Within DFT-r2SCAN, the Mo-Fe-Ir compound MoFeIr₆ (P4/mmm, No. 123) is found to have a plasma frequency ω_p of 4.32 eV, a r.m.s. Fermi speed of 4.22 ×10⁵ m/s, a ρ_0λ product of 12.6 ×10⁻¹⁶ Ω m², a min. plasma freq. of 4.15 eV, a plasma frequency along the direction where it is highest of 4.41 eV and a ρλ product along the best axis of 11.9 ×10⁻¹⁶ Ω m².
Within DFT-r2SCAN, ThNiSiH (P3m1) is found to have a plasma frequency ω_p of 3.71 eV, a r.m.s. Fermi speed of 4.40 ×10⁵ m/s, a ρ_0λ product of 17.2 ×10⁻¹⁶ Ω m², a min. plasma freq. of 3.14 eV, a plasma frequency along the direction where it is highest of 4.65 eV and a ρλ product along the best axis of 11.2 ×10⁻¹⁶ Ω m².
the scandium tungsten silicide Sc₂W₃Si₄ (Pnma, No. 62) was studied in DFT-r2SCAN, where its plasma frequency ω_p equals 1.21 eV, its r.m.s. Fermi speed equals 1.71 ×10⁵ m/s, its ρ_0λ product equals 62.4 ×10⁻¹⁶ Ω m², its min. plasma freq. equals 1.03 eV, its plasma frequency along the direction where it is highest equals 1.43 eV and its ρλ product along the best axis equals 46.7 ×10⁻¹⁶ Ω m².
Within DFT-r2SCAN, Cu₂PS₃ (Imm2, No. 44) is found to have a plasma frequency ω_p of 3.21 eV, a r.m.s. Fermi speed of 6.14 ×10⁵ m/s, a ρ_0λ product of 42.2 ×10⁻¹⁶ Ω m², a min. plasma freq. of 0.61 eV, a plasma frequency along the direction where it is highest of 5.49 eV and a ρλ product along the best axis of 15.8 ×10⁻¹⁶ Ω m².
L21 InPd₂Gd was studied in DFT-r2SCAN, where its plasma frequency ω_p equals 5.39 eV, its r.m.s. Fermi speed equals 6.46 ×10⁵ m/s and its ρ_0λ product equals 11.4 ×10⁻¹⁶ Ω m².
SnIrNiLaP (P4/nmm, No. 129) was studied in DFT-r2SCAN, where its plasma frequency ω_p equals 3.30 eV, its r.m.s. Fermi speed equals 3.69 ×10⁵ m/s, its ρ_0λ product equals 19.3 ×10⁻¹⁶ Ω m², its min. plasma freq. equals 2.49 eV, its plasma frequency along the direction where it is highest equals 3.63 eV and its ρλ product along the best axis equals 16.7 ×10⁻¹⁶ Ω m².
Within DFT-r2SCAN, DySnGe (Cmcm) is found to have a plasma frequency ω_p of 5.29 eV, a r.m.s. Fermi speed of 8.01 ×10⁵ m/s, a ρ_0λ product of 15.2 ×10⁻¹⁶ Ω m², a min. plasma freq. of 3.38 eV, a plasma frequency along the direction where it is highest of 6.61 eV and a ρλ product along the best axis of 10.4 ×10⁻¹⁶ Ω m².
the Nb-Mn-Ni compound NbMnNi₂ (P4/mmm, No. 123) was studied in DFT-r2SCAN, where its plasma frequency ω_p equals 4.13 eV, its r.m.s. Fermi speed equals 4.46 ×10⁵ m/s, its ρ_0λ product equals 14.5 ×10⁻¹⁶ Ω m², its min. plasma freq. equals 3.87 eV, its plasma frequency along the direction where it is highest equals 4.60 eV and its ρλ product along the best axis equals 12.0 ×10⁻¹⁶ Ω m².